Simulation summary

a bilayer of Mn(OH)₂ was studied in r²SCAN+rVV10, where its work of separation equals 0.578 J/m², its shear stiffness equals 58.3 GPa/nm and its gap between the layers' outermost nuclei equals 0.523 Å.
Within DFT-r2SCAN, Na4Pd3RhO8 (space group C2/m) is found to have a magnetisation of 0.062 T and a spin polarisation at Fermi level of -100 %.
Within DFT-r2SCAN, Pd₃Au₂ (space group P2₁/m) is found to have a volume of 16.0 Å³ per atom.
Within DFT-r2SCAN, CrAs2 (space group Pnnm) is found to have an elastic constant (C11) of 208 GPa, an elastic constant (C12) of 61.7 GPa, an elastic constant (C13) of 64.7 GPa, an elastic constant (C22) of 223 GPa, an elastic constant (C23) of 31.1 GPa and an elastic constant (C33) of 142 GPa.
Nd4Mg3Co2 (space group P2/m) was studied in DFT-r2SCAN, where its field gradient Vzz (Co) equals 3.73 ×10²¹ V/m², its field gradient's asymmetry (Co) equals 0.42, its quadrupole coupling size (Co) equals 37.9 MHz and its highest NQR line (Co) equals 7.97 MHz.
Within r²SCAN+U+rVV10, MoOBr₃ (space group P4₂nm) is found to have a bulk modulus of 18 GPa.
Within DFT-r2SCAN, MnAu₃ (space group I4/mmm) is found to have a field gradient Vzz (Mn) of 0.33 ×10²¹ V/m², a quadrupole coupling size (Mn) of 2.61 MHz and a highest NQR line (Mn) of 0.773 MHz.
Within r²SCAN+rVV10, Bi2VSe4 (space group C2/m) is found to have an electrons per atom (filled shells, Bi 6s) of 1.9, a band centre from the valence band top (filled shells, Bi 6s) of -11.40 eV, an electrons per atom (filled shells, Bi 6p) of 2.3, an electrons per atom (filled shells, V 3d) of 3.8, a band centre from the valence band top (filled shells, V 3d) of -1.17 eV and an electrons per atom (filled shells, Se 4p) of 4.6.
Within r²SCAN+rVV10 with HSE06 band edges, a CuInS₂(110)/SrTa₂O₆(001) stack is found to have a valence offset (film less substrate) of 2.26 eV and a conduction offset (film less substrate) of -1.36 eV.
Within revPBE0, Mg₃HgTe₄ (space group P4̄3m) (remark: doubtful: it includes the strain energy of another functional's geometry) is found to have an energy of mixing from HgTe and MgTe in the F-43m structure of 4.831 meV/atom.
Within DFT-HSE06, H at an interstitial site (Hᵢ) in Cu₂In₂SeS₃ (space group C2) is found to have a transition level above valence band (+1/0) of 1.08 eV and a transition level below conduction band (+1/0) of 0.01 eV.
Within DFT-r2SCAN, the (100) surface of In₈Sn₃ (space group C2/m) (15.3 Å thick) is found to have a mean distance to the nearest neighbour of 3.131 Å and a shortest distance between two atoms of 3.047 Å.